When CsAcTa$_2$O$_7$ (P4/mmm) is calculated with r2SCAN shifted to the HSE06 gap, the lowest photon energy with direct absorption coefficient α$_{dir}$ ≥ 1 μm⁻¹ is 4.98 eV, the calculated absorption onset relative to the band gap is 1.05 eV, the lowest photon energy with direct absorption coefficient α$_{dir}$ ≥ 10 μm⁻¹ is 5.77 eV, the absorption coefficient at 589 nm from direct transitions is 0.00 per μm and the limiting efficiency of a 0.5-micrometre-thick solar cell based on the direct absorption spectrum is 0.0 %.
We ran DFT-r2SCAN on V$_2$CoGa (P4/mmm) and found that its number of electrons in occupied 4p states per Ga atom is 2.7 and its E$_F$-referenced center of mass of the occupied Ga 4p partial DOS is -3.28 eV.
When a neutral Zn vacancy in ZnAlAsSe (R3m) (Zn-rich conditions) is calculated with DFT-r2SCAN, the ΔE$_f$ is 3.07 eV.
When NbRh6In5 (Cmmm) is calculated with DFT-r2SCAN, the ⟨ε$_2$^inter⟩ (800–2500 nm) is 25.
We ran DFT-r2SCAN on BaMg$_5$In$_7$ (Imm2) and found that its Fermi-level DOS projected onto Ba 5d orbitals (per eV per Ba atom) is 0.46, its Fermi-level DOS projected onto In 5s orbitals (per eV per In atom) is 0.12 and its Fermi-level DOS projected onto In 5p orbitals (per eV per In atom) is 0.38.
When Ba2LaCu3O7 (Pmmm) is calculated with DFT-r2SCAN, the second-order elastic constant C$_{11}$ is 214 GPa, the second-order elastic constant C$_{12}$ is 111 GPa, the second-order elastic constant C$_{13}$ is 72.8 GPa, the second-order elastic constant C$_{22}$ is 238 GPa, the second-order elastic constant C$_{23}$ is 69.4 GPa and the second-order elastic constant C$_{33}$ is 179 GPa.
When WPdPt$_4$ (Pmmm) is calculated with DFT-r2SCAN, the average QTAIM charge of W is 1.24 e, the average QTAIM charge of Pd is 0.11 e and the average QTAIM charge of Pt is -0.34 e.
When La$_3$AgGeS$_7$ (10-10) (P6$_3$) (top layer S, then S and La, from the bulk band edges) is calculated with DFT-HSE06, the CBM depth below vacuum is 3.46 eV.
When 1L-PtSe$_2$ supported on Au(100) is calculated with r2SCAN+rVV10 with HSE06 band edges (remark: this method failed a lab check: a barrier's change between two contacts, against spectra), the Schottky barrier to the conduction band is 0.89 eV and the Schottky barrier to the valence band is 0.851 eV.
We ran DFT-r2SCAN on ordered Zr$_{0.5}$Ti$_{0.5}$S$_3$ (Pm) and found that its electronic dielectric permittivity ε$_{el}$ (r2SCAN meta-GGA) is 8.22.
When ordered Sn$_{0.5}$Si$_{6.5}$C (P-42m) is calculated with DFT-r2SCAN, the C33 is 178.6 GPa, the C44 is 87.89 GPa, the Hill-averaged Poisson ratio is 0.217, the theoretical Vickers hardness (H$_v$, empirical model) is 11.23 GPa, the longitudinal sound velocity v$_l$ (polycrystalline) is 8.369 km s⁻¹ and the transverse wave speed c$_T$ in a polycrystalline solid is 5.032 km s⁻¹.
We ran r2SCAN+U on Ba$_2$LaCu$_3$O$_6$ (P4/mmm) and found that its largest magnetic moment from the spin density integrated over an atomic sphere is 0.59 μ_B.
We ran DFT-r2SCAN on TcRu$_3$ (P6$_3$/mmc) and found that its σ$_{abs}$/V for a small spherical nanoparticle in water at λ = 400–700 nm is 5.1 μm²/μm³ and its σ$_{abs}$/V for a small spherical nanoparticle in water at λ = 700–1350 nm is 3.2 μm²/μm³.
We ran r2SCAN+rVV10 on LiGa(NH$_2$)$_4$ (P2$_1$/c) and found that its heat of formation is -0.48 eV atom⁻¹.
We ran r2SCAN+rVV10 on ScSbTe3 (Pnma) and found that its electric field gradient V$_{zz}$ at Sc is -1.05 ×10²¹ V/m², its asymmetry parameter of the electric field gradient at Sc is 0.09, its magnitude of the Sc quadrupole coupling constant is 5.61 MHz, its highest Sc NQR frequency is 1.20 MHz, its electric field gradient V$_{zz}$ at Sb is -11.3 ×10²¹ V/m² and its asymmetry parameter of the electric field gradient at Sb is 0.25.
When Ir$_2$Te$_3$ (R-3c) is calculated with DFT-r2SCAN, the calculated band gap E$_g$ is 0.00 eV.